First-principles data

Within HSE, Pb2Sn2MgSe5 [R3m] (in the Pb2Sn2MgS5 lattice) is found to have a theoretical E_gap of 0.00 eV.
C6H14N2O10 [P-1] was studied in HSE, where its theoretical E_gap equals 4.27 eV.
InSbS3 [Cmc2_1] was studied in HSE06+D3(BJ), where its theoretical E_gap equals 1.03 eV.
Within HSE, MoPt2GeSi2 [Pmc2_1] is found to have a theoretical E_gap of 0.00 eV.